DFT results

The (010) surface of AgMnO2 (space group C2/m) (8.6 Å film) was studied in HSE06 (remark: not the ground state), where its E_vac − E_VBM equals 5.18 eV. Within PBEsol, rhombohedral RuMn (space group R-3m) (remark: not the ground state; doubtful) is found to have a frequency of the lowest Γ-point optical mode (negative values denote imaginary frequencies) of -59.42 cm⁻¹. Within r2SCAN+rVV10, tetragonal Y5InTe4 (space group I4/m) is found to have a reflectivity (450 nm) of 29 %, a reflectivity (550 nm) of 36 %, a reflectivity (633 nm) of 38 % and a reflectivity (650 nm) of 39 %. trigonal Pt3Zn2Ga (space group P-3m1) was studied in r2SCAN, where its reflection dip wavelength λ_dip equals 420 nm and its reflectance R(λ_dip) equals 36 %.